Calculated properties

Pd4Pt5Ge4 (I4/m) by DFT (r2SCAN) → convex hull distance ΔE_hull 94 meV atom⁻¹, cohesive energy per atom 5.01 eV per atom, N(EF) 0.37 per eV per atom, bare electronic specific heat coefficient γ 11.4 mJ/(mol K²), calculated density 14.28 g/cm³, formation enthalpy with spin-orbit coupling -0.339 eV per atom